First-principles data

Compound; Space group; Functional; Result
Ga3PdRh2Sc3; P-62m; DFT (r2SCAN); "minimum Pd–Ga interatomic distance 2.59 Å; minimum Rh–Ga interatomic distance 2.63 Å; minimum Sc–Rh interatomic distance 2.77 Å"
AgTlRb2Br6; P21/c; r²SCAN+rVV10; "minimum Ag–Br interatomic distance 2.74 Å; minimum Tl–Br interatomic distance 2.77 Å; minimum Rb–Br interatomic distance 3.43 Å"
Zn2PdIr2MgY3; Amm2; DFT (r2SCAN); "minimum Pd–Zn interatomic distance 2.65 Å; minimum Mg–Pd interatomic distance 2.66 Å; minimum Ir–Zn interatomic distance 2.73 Å; minimum Y–Pd interatomic distance 2.83 Å; minimum Y–Ir interatomic distance 2.89 Å"
Ag3PdBa3; C2/m; DFT (r2SCAN); "minimum Ag–Ag interatomic distance 2.76 Å; minimum Pd–Ag interatomic distance 2.76 Å; minimum Ba–Pd interatomic distance 3.28 Å; minimum Ba–Ag interatomic distance 3.30 Å"
C11H8N4O7; P-1; r²SCAN+rVV10; "minimum H–N interatomic distance 1.04 Å; minimum C–H interatomic distance 1.08 Å; minimum O–N interatomic distance 1.23 Å; minimum C–O interatomic distance 1.24 Å; minimum C–C interatomic distance 1.37 Å"
Cu5PS4Cl2; Amm2; DFT (r2SCAN); "minimum P–S interatomic distance 2.07 Å; minimum Cu–S interatomic distance 2.26 Å; minimum Cu–Cl interatomic distance 2.39 Å"
CsBiF4; Cmcm; DFT (r2SCAN); "minimum Bi–F interatomic distance 2.17 Å; minimum Cs–F interatomic distance 3.03 Å"
Ba2AlTiTe5; Cmc21; r²SCAN+rVV10; "minimum Al–Te interatomic distance 2.56 Å; minimum Ti–Te interatomic distance 2.73 Å; minimum Ba–Te interatomic distance 3.44 Å"
Cs2RbCoF6; Immm; r²SCAN+U; "minimum Co–F interatomic distance 1.91 Å; minimum Rb–F interatomic distance 2.67 Å; minimum Cs–F interatomic distance 3.25 Å"
C6H6CuIN2O; P21/c; r²SCAN+rVV10; minimum Cu–I interatomic distance 2.60 Å
Sr2ZnO2IBr; I4mm; r²SCAN+rVV10; "minimum Zn–O interatomic distance 2.05 Å; minimum Sr–O interatomic distance 2.59 Å; minimum Zn–Br interatomic distance 2.88 Å; minimum Zn–I interatomic distance 3.33 Å"
LiRbTeCl6; P312; r²SCAN+rVV10; "minimum Li–Cl interatomic distance 2.55 Å; minimum Te–Cl interatomic distance 2.55 Å; minimum Rb–Cl interatomic distance 3.24 Å"
U2YTl3Te6; C2/m; r²SCAN+rVV10; "minimum Y–Te interatomic distance 3.10 Å; minimum U–Te interatomic distance 3.16 Å; minimum Tl–Te interatomic distance 3.43 Å"
Zr2PaLi3Se6; C2/m; DFT (r2SCAN); "minimum Li–Se interatomic distance 2.68 Å; minimum Zr–Se interatomic distance 2.73 Å; minimum Pa–Se interatomic distance 2.84 Å"
Ca3RhP2; Pnma; DFT (r2SCAN); "minimum Rh–P interatomic distance 2.41 Å; minimum Ca–Rh interatomic distance 2.86 Å"
Ta2V3Si4; P21/c; DFT (r2SCAN); "minimum Si–Si interatomic distance 2.36 Å; minimum V–Si interatomic distance 2.38 Å; minimum Ta–Si interatomic distance 2.61 Å"
ScMnZn17; R3m; DFT (r2SCAN); "minimum Zn–Zn interatomic distance 2.46 Å; minimum Mn–Zn interatomic distance 2.85 Å; minimum Sc–Zn interatomic distance 3.05 Å"
NiAs; P-6m2; DFT (r2SCAN); minimum Ni–As interatomic distance 2.42 Å
AlInPd4La2; P-3m1; DFT (r2SCAN); "minimum Pd–Al interatomic distance 2.69 Å; minimum Pd–In interatomic distance 2.72 Å; minimum La–Pd interatomic distance 3.00 Å"
In6Ga5; C2/m; DFT (r2SCAN); "minimum Ga–Ga interatomic distance 2.67 Å; minimum In–Ga interatomic distance 2.83 Å"
Al9Pd4Y11; Cmmm; DFT (r2SCAN); "minimum Y–Pd interatomic distance 2.80 Å; minimum Al–Al interatomic distance 2.85 Å; minimum Pd–Al interatomic distance 2.88 Å; minimum Y–Al interatomic distance 3.12 Å"
Sn4Pt3MnBa2; P-4m2; DFT (r2SCAN); "minimum Pt–Sn interatomic distance 2.72 Å; minimum Mn–Sn interatomic distance 2.76 Å; minimum Ba–Sn interatomic distance 3.59 Å"
Zn5Ni2Ti4; P2/m; DFT (r2SCAN); "minimum Ni–Ni interatomic distance 2.48 Å; minimum Ni–Zn interatomic distance 2.50 Å; minimum Zn–Zn interatomic distance 2.50 Å; minimum Ti–Ni interatomic distance 2.54 Å"
Rb4NaPu3O8; R-3m; DFT (r2SCAN); "minimum Pu–O interatomic distance 2.28 Å; minimum Na–O interatomic distance 2.52 Å; minimum Rb–O interatomic distance 2.81 Å"
SrSb2; Pnma; r²SCAN+rVV10; "minimum Sb–Sb interatomic distance 2.90 Å; minimum Sr–Sb interatomic distance 3.42 Å"
GaNiMnCr; F-43m; DFT (r2SCAN); "minimum Cr–Ga interatomic distance 2.55 Å; minimum Cr–Mn interatomic distance 2.55 Å; minimum Mn–Ni interatomic distance 2.55 Å"
RbSrTiCl6; Cc; r²SCAN+U+rVV10; "minimum Ti–Cl interatomic distance 2.41 Å; minimum Sr–Cl interatomic distance 2.95 Å; minimum Rb–Cl interatomic distance 3.15 Å"
PuK3Rb3Br8; R-3m; r²SCAN+rVV10; "minimum Pu–Br interatomic distance 3.03 Å; minimum K–Br interatomic distance 3.27 Å; minimum Rb–Br interatomic distance 3.40 Å"
ZnAg6Sb; P4/mmm; DFT (r2SCAN); "minimum Ag–Ag interatomic distance 2.81 Å; minimum Ag–Zn interatomic distance 2.88 Å; minimum Ag–Sb interatomic distance 2.93 Å"
C12H8N4Nd2O14; C2/c; r²SCAN+rVV10; "minimum O–H interatomic distance 0.98 Å; minimum N–H interatomic distance 1.03 Å; minimum C–H interatomic distance 1.08 Å; minimum C–O interatomic distance 1.25 Å; minimum C–N interatomic distance 1.32 Å; minimum Nd–O interatomic distance 2.38 Å"
Al3YCaO7; Cmm2; DFT (r2SCAN); "minimum Al–O interatomic distance 1.72 Å; minimum Y–O interatomic distance 2.30 Å; minimum Ca–O interatomic distance 2.40 Å"
La2Pt2Te; I4/mmm; r²SCAN+rVV10; "minimum Pt–Pt interatomic distance 2.84 Å; minimum La–Pt interatomic distance 2.91 Å; minimum La–Te interatomic distance 3.46 Å"